First-principles data

Hf3 Si4 Ta4 Ti1 in No. 38, +2% biaxial strain in the (001) plane
functional: r2SCAN-L
density of states within about 0.4 eV of the Fermi energy: 0.541 states/eV per atom

P2 S1 Se2 in No. 71
functional: DFT-PBEsol
remark: doubtful
density of states within about 0.4 eV of the Fermi energy: 0.305 states/eV per atom

Ba1 Ca1 Ga2 Pt2 in No. 164
functional: r2SCAN+rVV10
density of states within about 0.4 eV of the Fermi energy: 0.556 states/eV per atom

Co2 Fe1 Ni4 Pt1 in No. 123, Ag at the Pt position, 1 in 4
functional: r2SCAN+rVV10
density of states within about 0.4 eV of the Fermi energy: 0.759 states/eV per atom
spin polarisation of the electronic states near the Fermi level: -64.16 %
net spin magnetisation per cell: 40.24 Bohr magnetons
maximum spin magnetic moment on a single atom: 3.137 Bohr magnetons

Mo1 P2 in No. 36, Lu at the Mo position, 1 in 12
functional: mBEEF
density of states within about 0.4 eV of the Fermi energy: 0.226 states/eV per atom

Cr3 Si1 U2 in No. 194
functional: DFT-HSE06
density of states within about 0.4 eV of the Fermi energy: 0.754 states/eV per atom

Sr4MoVO8 in Cmmm, neutral O vacancy (next to 1 Mo), 28-atom cell
functional: DFT-r2SCAN
density of states within about 0.4 eV of the Fermi energy: 0.205 states/eV per atom
spin polarisation of the electronic states near the Fermi level: 81.97 %
net spin magnetisation per cell: 5.878 Bohr magnetons
maximum spin magnetic moment on a single atom: 1.304 Bohr magnetons

HfZrCu2Ga2 in P-6m2, P-6m2 order with 75% unlike pairs
functional: DFT-r2SCAN
density of states within about 0.4 eV of the Fermi energy: 0.468 states/eV per atom

Au3Cu3Ga in P63/m
functional: DFT-r2SCAN
density of states within about 0.4 eV of the Fermi energy: 0.275 states/eV per atom

WC-type RuB
functional: DFT-PBEsol
density of states within about 0.4 eV of the Fermi energy: 0.296 states/eV per atom

CrPd6In in P4/mmm, +1.5% uniaxial strain along [100], other dimensions held
functional: GAM
density of states within about 0.4 eV of the Fermi energy: 0.906 states/eV per atom
maximum spin magnetic moment on a single atom: 3.319 Bohr magnetons

Ag1 Pt8 in No. 139, neutral interstitial B atom, 27-atom cell
functional: vdW-DF3-opt2
density of states within about 0.4 eV of the Fermi energy: 1.036 states/eV per atom

Ge1 Ir1 Mn1 Ru1 in No. 216, neutral antisite Mn on the Ru sublattice, 32-atom cell
functional: DFT-PBEsol
remark: doubtful
density of states within about 0.4 eV of the Fermi energy: 0.562 states/eV per atom
spin polarisation of the electronic states near the Fermi level: 86.37 %
net spin magnetisation per cell: 31.05 Bohr magnetons
maximum spin magnetic moment on a single atom: 3.383 Bohr magnetons

L12 CoPt3, spins up-up-down-down
functional: LDA (VWN)
density of states within about 0.4 eV of the Fermi energy: 1.539 states/eV per atom
maximum spin magnetic moment on a single atom: 1.924 Bohr magnetons
energy referenced to the solution from a parallel initial spin alignment: 60.81 meV per Co atom
measured: CoPt3 (L1_2 ordered, Pm-3m): ordered moment 1.64 μB (for Co, bulk, chemically ordered, polarized neutron scattering)

C7 Mo1 Ta6 in No. 12, neutral vacancy on the C sublattice (site 3 of 4), 42-atom cell
functional: rev-vdW-DF2
density of states within about 0.4 eV of the Fermi energy: 0.339 states/eV per atom

Hf3 Pt5 in No. 55, on the lattice of Hf3Rh5
functional: MVS
remark: doubtful: the average over energy may be far from the value at the Fermi level itself, and can even change the other way
density of states within about 0.4 eV of the Fermi energy: 0.513 states/eV per atom

Fe3 Pd1 Pt2 in No. 123
functional: DFT-r2SCAN
density of states within about 0.4 eV of the Fermi energy: 0.621 states/eV per atom
spin polarisation of the electronic states near the Fermi level: -57.62 %
maximum spin magnetic moment on a single atom: 3.289 Bohr magnetons

C7 Ta4 Ti3 in No. 160
functional: DFT-PBEsol
density of states within about 0.4 eV of the Fermi energy: 0.288 states/eV per atom

Ga1 Ni1 Sc1 in No. 74
functional: AM05
density of states within about 0.4 eV of the Fermi energy: 0.754 states/eV per atom

cubic perovskite BaMoO3 in Pm-3m, K substituting for Ba, 12.5% K
functional: MVS
remark: doubtful
density of states within about 0.4 eV of the Fermi energy: 0.363 states/eV per atom

Mo1 O8 V3 in No. 10
functional: DFT-PBEsol
density of states within about 0.4 eV of the Fermi energy: 0.537 states/eV per atom
spin polarisation of the electronic states near the Fermi level: 48.30 %
maximum spin magnetic moment on a single atom: 1.207 Bohr magnetons

WC-type VN
functional: rev-vdW-DF2
density of states within about 0.4 eV of the Fermi energy: 0.241 states/eV per atom

Sn6Te4Se in C2
functional: DFT-r2SCAN
density of states within about 0.4 eV of the Fermi energy: 0.370 states/eV per atom

Br22 C10 in No. 2, -1.6% biaxial strain in the (100) plane
functional: PBEsol+D3
density of states within about 0.4 eV of the Fermi energy: 0.162 states/eV per atom

As2 P1 Te3 Y6 in No. 2, neutral P self-interstitial, 36-atom cell
functional: DFT-r2SCAN
density of states within about 0.4 eV of the Fermi energy: 0.313 states/eV per atom

I5 La2 in No. 11
functional: SOGGA
density of states within about 0.4 eV of the Fermi energy: 0.527 states/eV per atom

C2 Mn1 Ru1 Y1 in No. 119, Co at the Ru position, 1 in 5
functional: DFT-PBEsol
density of states within about 0.4 eV of the Fermi energy: 0.608 states/eV per atom
spin polarisation of the electronic states near the Fermi level: -15.46 %
maximum spin magnetic moment on a single atom: 1.256 Bohr magnetons

Hf1 Se6 Ti2 in No. 163
functional: rev-vdW-DF2
density of states within about 0.4 eV of the Fermi energy: 0.353 states/eV per atom
configurational energy relative to the ordered P-31m structure containing 67% unlike pairs: -0.309 meV atom⁻¹

Ag1 Al3 Cu1 Pt1 in No. 25, neutral antisite Al on the Cu sublattice, 24-atom cell
functional: AM05
density of states within about 0.4 eV of the Fermi energy: 0.377 states/eV per atom

Al2 Pd1 in No. 225
functional: optB86b-vdW
remark: doubtful
density of states within about 0.4 eV of the Fermi energy: 0.346 states/eV per atom

PtPdNiGa in Pmmm
functional: PBEsol+SOC
density of states within about 0.4 eV of the Fermi energy: 0.915 states/eV per atom
maximum spin magnetic moment on a single atom: 0.281 Bohr magnetons
maximum absolute site-resolved orbital moment m_orb: 0.020 Bohr magnetons

Ag1 Ir1 La2 in No. 11
functional: r2SCAN+rVV10
density of states within about 0.4 eV of the Fermi energy: 0.698 states/eV per atom